NaC₉H₇O₇ (P-1), ε_[001] = -0.5%, uniaxial by HSE06 (remark: doubtful) => direction-averaged hole mass mh (harmonic mean) 2.360 mₑ
CuAu₂F₈ (P2₁/c) by r2SCAN+U => computed Eg (direct) 2.17 eV, computed energy gap including spin-orbit interaction 1.92 eV
GaCr₃TiSe₈ (R3m), T = 300 K by r2SCAN => frequency at 50% cumulative lattice thermal conductivity 41 1/cm, frequency at 90% cumulative lattice thermal conductivity 75 1/cm
tetragonal ZnSnP₂(100)/cubic GaP(100), fit 2 by r2SCAN+rVV10 => work of separation 2.36 J/m2, distance between the closest film and substrate atoms 2.33 angstrom, dipole-induced energy shift at the interface -0.51 eV